Computed values

[r2SCAN+U] NbV3O8 in Cm, No. 8, Va_Nb^{×}, Nb-rich: change of net moment = 1 μB
[hybrid DFT (HSE06)] Ba3CaLa2Cu6O13 in Cm: calculated least direct gap = 2.20 eV
[r2SCAN shifted to the HSE06 gap] ZrO(SeO4) in C2/c: refractive index at 589 nm (perpendicular to the bc plane) = 1.75, refractive index at 589 nm (along b) = 1.77, refractive index at 589 nm (along c) = 2.01
[DFT (r2SCAN)] YAgSn2 in P4/mmm, No. 123: mean Bader charge (Y) = 1.55 e, mean Bader charge (Ag) = -0.44 e, mean Bader charge (Sn) = -0.55 e
[DFT (r2SCAN)] SrY2Se4 in Fd-3m, No. 227: mean electron effective mass = 0.52 m_e
[DFT (r2SCAN)] Sc8Se5S in Immm: volume = 21.6 Å³/atom
[DFT (r2SCAN)] Eu3Ta2N6 in I4/mmm, No. 139: electrons per atom (filled shells, N 2p) = 4.0, band centre from the Fermi level (filled shells, N 2p) = -2.96 eV
[DFT (r2SCAN)] NaYSiS4 in P21: mean Bader charge (Na) = 0.89 e, mean Bader charge (Y) = 2.05 e, mean Bader charge (Si) = 2.71 e, mean Bader charge (S) = -1.41 e
[r2SCAN+rVV10] Pt (111) deposited on Bi2Se3 (0001): shortest distance across = 2.41 Å, interface dipole = 0.84 eV
[DFT (r2SCAN)] Y2CoNiC in P4/mmm, No. 123: log moment slope with log volume = 2.61, hydrostatic bulk modulus = 112 GPa
[BEEF-vdW] gamma-Ge3N4: elastic constant C33 = 339 GPa, elastic constant C44 = 212 GPa, elastic constant C66 = 212 GPa
[MACE-MPA-0 (machine-learned potential)] BaScSiF in P4/nmm, No. 129, +0.75% biaxial strain in the (100) plane: lowest optical phonon at the zone centre (negative if imaginary) = 58.33 cm⁻¹